Calculated properties

Formula	Space group	System	Functional	Remark	Electronic heat capacity coefficient γ [mJ/(mol K²)]	measured
orthorhombic BiNiO$_3$	Pnma, #62	-	PBEsol+DMFT	doubtful: the result may owe much to the strain of another method's geometry	13.185	-
MoSi$_5$C$_6$	P3m1, #156	-	PBEsol+DMFT	-	4.03	-
LaNbAl4	F-43m	on the lattice of ScNbAl4	PBEsol+DMFT	-	4.266	-
full-Heusler HfNi$_2$Sn	Fm$\bar{3}$m, #225	-	PBEsol+DMFT	-	5.056	Sommerfeld coefficient = 6.36 mJ/(mol K²) (Heusler)
Ti2Ag	I4/mmm	+1.5% uniaxial strain along [100], other dimensions held	PBEsol+DMFT	-	4.716	-
LaFeSb2	P4/nmm	-	PBEsol+DMFT	not the ground state	14.980	-
Pt$_3$Ni$_4$Cu	I4/mmm, #139	-	PBEsol+DMFT	-	55.440	-
Co$_4$Si	I4/m, #87	-	PBEsol+DMFT	-	35.455	-
W$_2$NbC$_2$Si	Cm, #8	-	PBEsol+DMFT	-	8.634	-
MgScHfFe	P4mm	-	PBEsol+DMFT	-	9.592	-
TiCoPtAl	I-4m2	-	PBEsol+DMFT	-	5.236	-
BaIrRhO$_6$	P312, #149	at a pressure of 2 GPa	PBEsol+DMFT	-	8.505	-
Sc3Ti2GaCo6	Immm	-	PBEsol+DMFT	-	44.24	-
ZrMn$_2$P$_2$(1 0 0) surface	I4/mmm, #139	3.8 Å thick film	PBEsol+DMFT	-	36.975	-
B19 TiPt	Pmma, #51	-	PBEsol+DMFT	-	5.746	-
MgVGe	P4/nmm, #129	-	PBEsol+DMFT	-	4.584	-
VZnCd$_2$Al$_3$	C2/m, #12	-	PBEsol+DMFT	-	6.279	-
full-Heusler HfCo$_2$Sn	-	-	PBEsol+DMFT	-	22.252	-
RuZn$_2$Ga	P6$_3$/mmc, #194	-	PBEsol+DMFT	-	3.524	-
Mg$_3$Ni$_2$Cu	Cmmm, #65	-	PBEsol+DMFT	-	8.778	-
Ta$_6$Mo	I4/mmm, #139	-	PBEsol+DMFT	-	21.280	-
PdAu4Ag3	I4/mmm	+1.2% biaxial strain in the (001) plane	PBEsol+DMFT	-	5.328	-
Ta$_3$Pd	Cmmm, #65	at a pressure of 4 GPa	PBEsol+DMFT	-	8.820	-
Ta$_3$MoN$_4$	P$\bar{6}$m2, #187	-	PBEsol+DMFT	-	9.528	-